Computed values

compound & symmetry & theory & remark & result \\
\hline
W4N3 & I4/mmm & SevenNet-0 (machine-learned potential) & - & unit cell volume (14 atoms) 158.0 Å³ \\
RbHgAsSe$_3$ & P2$_1$/m & r2SCAN+rVV10 & - & unit cell volume (Z = 2) 338.4 Å³; volume per atom 28.20 Å³ \\
SrCa2Bi2 & P-3m1 & LDA & - & unit cell volume (Z = 1) 177.4 Å³ \\
CaCu$_2$SiSe$_4$ & I-42m & HSEsol & - & unit cell volume (16 atoms) 361.7 Å³ \\
Ta2Al3Si & Fmmm & PET-MAD-S 1.6 (machine-learned potential) & - & unit cell volume (24 atoms) 474.8 Å³ \\
AgMgZn$_4$ & P-6 & rVV10 & - & unit cell volume (6 atoms) 98.41 Å³ \\
ZrTaS4 & Cm & rVV10 & - & unit cell volume 256.4 Å³; number of atoms in the cell 12; volume per atom 21.36 Å³ \\
stannic oxide & Pbcn & r2SCAN & - & unit cell volume 432.4 Å³; number of atoms in the cell 36 \\
TaSiC$_2$ & P-4m2 & PET-OMat-S (machine-learned potential) & - & unit cell volume 49.58 Å³; number of formula units Z 1 \\
Na$_2$KPdCl$_5$F & Cm & r2SCAN+SOC & - & unit cell volume 478.4 Å³; number of atoms in the cell 20 \\
Ba2MgB2O6 & R-3m & r2SCAN & - & unit cell volume (hexagonal axes, Z = 3) 410.9 Å³; volume per atom 12.45 Å³ \\
Mg$_3$Zn$_2$STe$_4$ & Cm & HSE06 & - & unit cell volume 594.3 Å³; number of formula units Z 2 \\
Fe4CoNi3Pt4 & Imm2 & PBEsol & - & unit cell volume 299.8 Å³; number of formula units Z 2; volume per atom 12.49 Å³ \\
K2TiBrCl5 & I4mm & PET-OMat-S (machine-learned potential) & - & unit cell volume (Z = 2) 523.2 Å³ \\
EuMg2Bi2 & P-3m1 & PBE & - & unit cell volume 158.8 Å³; number of formula units Z 1; volume per atom 31.76 Å³ \\
TiVN & Cmmm & GFN1-xTB (tight binding) & - & unit cell volume 126.0 Å³; number of formula units Z 4 \\
BaSr$_2$O$_3$ & P-3m1 & r2SCAN & - & unit cell volume (Z = 1) 110.9 Å³ \\
BaSrAg$_2$P$_2$ & Pmma & HSEsol & - & unit cell volume (12 atoms) 287.8 Å³ \\
Sr$_2$CoSe$_4$ & P2$_1$/c & r2SCAN & - & unit cell volume 1767 Å³; number of atoms in the cell 70 \\
Na$_3$PbTi$_2$(CN$_2$)$_6$ & P-31m & r2SCAN & - & unit cell volume (Z = 1) 304.8 Å³ \\
ZnInAlO$_4$ & Imma & PBE & - & unit cell volume 322.1 Å³; number of formula units Z 4 \\
Sr2RuPbO6 & I4/m & LDA & - & unit cell volume 264.8 Å³; number of formula units Z 2 \\
carbon dioxide & R-3c & r2SCAN+rVV10 & - & unit cell volume (hexagonal axes) 969.1 Å³; number of formula units Z 24 \\
LaWF$_6$ & Fm-3m & r2SCAN & - & unit cell volume (32 atoms) 670.4 Å³ \\
BaPd$_2$InGe & P4/nmm & PBEsol & - & unit cell volume 218.9 Å³; number of formula units Z 2 \\
ErAgOS & I-4m2 & PBE & - & unit cell volume 288.4 Å³; number of formula units Z 4 \\
Ag$_3$Mo & Fm-3m & MACE-MPA-0 (machine-learned potential) & not the ground state & unit cell volume (Z = 4) 284.2 Å³ \\
Na$_2$NiSe$_2$ & Cmc2$_1$ & r2SCAN & - & unit cell volume (Z = 4) 424.0 Å³; volume per atom 21.20 Å³ \\
BaCuZn$_3$ & I4mm & PET-OMAD-S (machine-learned potential) & doubtful: it relaxed to a cell whose proportions differ from the given one's by over 8% & unit cell volume (10 atoms) 203.8 Å³; volume per atom 20.38 Å³ \\
NiPd3 & Cmmm & PBEsol & - & unit cell volume (Z = 2) 109.5 Å³; volume per atom 13.69 Å³ \\
ZnNb$_4$S$_8$ & F-43m & r2SCAN & - & unit cell volume 1010 Å³; number of formula units Z 4 \\
Zr2BCl2 & P-3m1 & optB86b-vdW & - & unit cell volume (Z = 1) 95.85 Å³ \\